crystal; space group; functional; ratio of absorption cross-section to particle volume for a small sphere suspended in water at wavelengths of 400 to 700 nm [μm²/μm³]; ratio of absorption cross-section to particle volume for a small sphere suspended in water at wavelengths of 700 to 1350 nm [μm²/μm³]
ScMoAl; Amm2, No. 38; r²SCAN; 14; 4.2
MgTaPd2; P4/mmm, No. 123; r²SCAN; 22; 4.2
MgTi4SnC2; P-6m2; r²SCAN; 15; 5.9
LaZn3Ge2; C2/m, No. 12; r²SCAN; 11; 4.3
Ag5Au; P-62m, No. 189; r²SCAN; 46; 0.81
La2HfPt3Ge4; P-4m2; r²SCAN; 15; 5.9
Ca3AgGe3; C2/m, No. 12; r²SCAN; 11; 6.0
HfNb2Ga; Cmcm, No. 63; r²SCAN; 15; 4.3
Fe4Ir2InSi; P-4m2; r²SCAN; 15; 5.6
Nb5Ru6Au; Immm; r²SCAN; 7.0; 2.8
Cu6Si; R-3m, No. 166; r²SCAN; 26; 2.4
Ca2NiRh; R3m, No. 160; r2SCAN+rVV10; 20; 9.2
BaNi2Ge; Pmmn, No. 59; r²SCAN; 23; 5.2
Zr3InC2 MAX phase; -; r²SCAN; 15; 6.3
LaIn2Ge2; P-3m1, No. 164; r²SCAN; 12; 4.3
Ta2V3Ru; R-3m, No. 166; r²SCAN; 9.0; 2.9
Sc3CuN; Imma, No. 74; r²SCAN; 16; 6.5
TaAl28; I-43m, No. 217; r²SCAN; 3.5; 0.96
Mn2CrAl; P4/mmm, No. 123; r²SCAN; 14; 5.8
CuGaAl4; I41/amd, No. 141; r²SCAN; 4.8; 6.0
SrRh6SiP3; P-6m2, No. 187; r²SCAN; 13; 5.2
Zr4PtN2; Cmcm, No. 63; r²SCAN; 18; 4.9
Cu2Ag7; I4/mmm; r²SCAN; 44; 0.58
Mg2Rh5ZnP2; P4/mbm; r²SCAN; 20; 5.3